crystal, symmetry, theory, result
GaNb3(PO4)6, R3, r²SCAN, stiffness matrix element C11 150 GPa; stiffness matrix element C12 32.3 GPa; stiffness matrix element C13 52.5 GPa; stiffness matrix element C33 71.5 GPa; stiffness matrix element C44 52.3 GPa; stiffness matrix element C14 -9.5 GPa
strontium zirconium tin oxide (Sr2ZrSnO6), P21/c, r²SCAN, stiffness matrix element C44 93.6 GPa; stiffness matrix element C55 87.8 GPa; stiffness matrix element C66 90.1 GPa; stiffness matrix element C15 -0.6 GPa; stiffness matrix element C25 0.2 GPa; stiffness matrix element C35 0.4 GPa
Hf6InAl intermetallic, P4/mmm, r²SCAN, stiffness matrix element C11 172 GPa; stiffness matrix element C12 81.0 GPa; stiffness matrix element C13 81.0 GPa; stiffness matrix element C33 171 GPa; stiffness matrix element C44 86.9 GPa; stiffness matrix element C66 89.2 GPa
nickel iridium fluoride (NiIr2F9), P321, r2SCAN+U, stiffness matrix element C11 63.3 GPa; stiffness matrix element C12 6.6 GPa; stiffness matrix element C13 43.7 GPa; stiffness matrix element C33 127 GPa; stiffness matrix element C44 48.3 GPa; stiffness matrix element C14 -23.5 GPa
C2H9FeNO7P2, P-1, r2SCAN+U+rVV10, stiffness matrix element C44 12.6 GPa; stiffness matrix element C55 16.3 GPa; stiffness matrix element C66 27.0 GPa; stiffness matrix element C14 -5.0 GPa; stiffness matrix element C15 -9.0 GPa; stiffness matrix element C16 -6.6 GPa
La2Mg4PtCu intermetallic, Amm2, r²SCAN, stiffness matrix element C11 78.0 GPa; stiffness matrix element C12 48.8 GPa; stiffness matrix element C13 29.9 GPa; stiffness matrix element C22 81.1 GPa; stiffness matrix element C23 45.5 GPa; stiffness matrix element C33 97.1 GPa
NaBa3Eu3Si6O20, Ama2, r²SCAN, stiffness matrix element C11 176 GPa; stiffness matrix element C12 69.4 GPa; stiffness matrix element C13 53.2 GPa; stiffness matrix element C22 145 GPa; stiffness matrix element C23 56.5 GPa; stiffness matrix element C33 145 GPa
orthorhombic iron tetraboride, -, r²SCAN, stiffness matrix element C11 426 GPa; stiffness matrix element C12 144 GPa; stiffness matrix element C13 158 GPa; stiffness matrix element C22 834 GPa; stiffness matrix element C23 141 GPa; stiffness matrix element C33 486 GPa
titanium molybdenum boride (Ti2MoB2), P4/mbm, r²SCAN, stiffness matrix element C11 467 GPa; stiffness matrix element C12 128 GPa; stiffness matrix element C13 117 GPa; stiffness matrix element C33 401 GPa; stiffness matrix element C44 167 GPa; stiffness matrix element C66 158 GPa
V8CN2, C2/m, r²SCAN, stiffness matrix element C46 16.3 GPa
magnesium vanadium oxide (MgV4O10), Pm, r2SCAN+U, stiffness matrix element C44 39.0 GPa; stiffness matrix element C55 31.1 GPa; stiffness matrix element C66 58.3 GPa; stiffness matrix element C15 -20.9 GPa; stiffness matrix element C25 -10.6 GPa; stiffness matrix element C35 -8.8 GPa
BaYAuS3, Cmcm, r²SCAN, stiffness matrix element C44 15.6 GPa; stiffness matrix element C55 25.9 GPa; stiffness matrix element C66 37.3 GPa
Ir7Ga, Fm-3m, r²SCAN, stiffness matrix element C11 536 GPa; stiffness matrix element C12 245 GPa; stiffness matrix element C44 225 GPa
YPt2CuAl intermetallic, I-4m2, r²SCAN, stiffness matrix element C11 156 GPa; stiffness matrix element C12 110 GPa; stiffness matrix element C13 131 GPa; stiffness matrix element C33 206 GPa; stiffness matrix element C44 34.8 GPa; stiffness matrix element C66 39.4 GPa
CaAu2ZnGa, I-4m2, r²SCAN, stiffness matrix element C11 77.8 GPa; stiffness matrix element C12 74.5 GPa; stiffness matrix element C13 80.7 GPa; stiffness matrix element C33 123 GPa; stiffness matrix element C44 23.2 GPa; stiffness matrix element C66 20.2 GPa
ScNbCr4 intermetallic, F-43m, r²SCAN, stiffness matrix element C11 128 GPa; stiffness matrix element C12 21.3 GPa; stiffness matrix element C44 66.4 GPa
ZrTi2Ni2Pd2As4, Pm, r²SCAN, stiffness matrix element C46 1.1 GPa
ScAu4 intermetallic, I4/m, r²SCAN, stiffness matrix element C16 -5.5 GPa
Ca6Ag3Sn5 intermetallic, Cm, r²SCAN, stiffness matrix element C44 28.8 GPa; stiffness matrix element C55 30.0 GPa; stiffness matrix element C66 15.3 GPa; stiffness matrix element C15 1.3 GPa; stiffness matrix element C25 5.8 GPa; stiffness matrix element C35 -1.3 GPa
3BS (Pb4O2(SO4)(OH)2), -, r2SCAN+rVV10, stiffness matrix element C24 6.2 GPa; stiffness matrix element C25 -0.6 GPa; stiffness matrix element C26 0.1 GPa; stiffness matrix element C34 0.7 GPa; stiffness matrix element C35 -2.8 GPa; stiffness matrix element C36 -4.1 GPa
C32H20Cu2Mo4N4O17, P-1, r2SCAN+rVV10, stiffness matrix element C45 -0.6 GPa; stiffness matrix element C46 -8.0 GPa; stiffness matrix element C56 -4.0 GPa
Y4SiS3, Pm-3m, r²SCAN, stiffness matrix element C11 215 GPa; stiffness matrix element C12 26.8 GPa; stiffness matrix element C44 43.1 GPa
cobalt silicide (Co3Si), P63/mmc, r²SCAN, stiffness matrix element C11 370 GPa; stiffness matrix element C12 178 GPa; stiffness matrix element C13 122 GPa; stiffness matrix element C33 372 GPa; stiffness matrix element C44 48.4 GPa
Mn3IrSi, P213, r²SCAN, stiffness matrix element C11 243 GPa; stiffness matrix element C12 98.4 GPa; stiffness matrix element C44 85.2 GPa
Rb3NaBe2F8, P-3m1, r²SCAN, stiffness matrix element C11 70.5 GPa; stiffness matrix element C12 24.5 GPa; stiffness matrix element C13 16.7 GPa; stiffness matrix element C33 78.2 GPa; stiffness matrix element C44 15.3 GPa; stiffness matrix element C14 -4.4 GPa
gadolinium gold arsenide (GdAuAs2), Pnma, r²SCAN, stiffness matrix element C44 65.0 GPa; stiffness matrix element C55 35.4 GPa; stiffness matrix element C66 36.4 GPa
ScNbP, Pnma, r²SCAN, stiffness matrix element C11 267 GPa; stiffness matrix element C12 96.1 GPa; stiffness matrix element C13 74.9 GPa; stiffness matrix element C22 252 GPa; stiffness matrix element C23 89.9 GPa; stiffness matrix element C33 290 GPa
Sc3Pd4Si4, Immm, r²SCAN, stiffness matrix element C11 228 GPa; stiffness matrix element C12 89.5 GPa; stiffness matrix element C13 102 GPa; stiffness matrix element C22 282 GPa; stiffness matrix element C23 85.2 GPa; stiffness matrix element C33 261 GPa
Pd6Au5Al intermetallic, Immm, r²SCAN, stiffness matrix element C44 85.6 GPa; stiffness matrix element C55 23.8 GPa; stiffness matrix element C66 71.1 GPa
barium hafnium zirconium sulfide (Ba2HfZrS6), Fm-3m, r2SCAN+rVV10, stiffness matrix element C11 167 GPa; stiffness matrix element C12 39.2 GPa; stiffness matrix element C44 37.0 GPa
elpasolite K2NaCrF6, -, r2SCAN+U, stiffness matrix element C11 110 GPa; stiffness matrix element C12 23.4 GPa; stiffness matrix element C44 24.7 GPa
ScZrRuGa intermetallic, P4mm, r²SCAN, stiffness matrix element C11 228 GPa; stiffness matrix element C12 73.3 GPa; stiffness matrix element C13 102 GPa; stiffness matrix element C33 153 GPa; stiffness matrix element C44 76.7 GPa; stiffness matrix element C66 71.6 GPa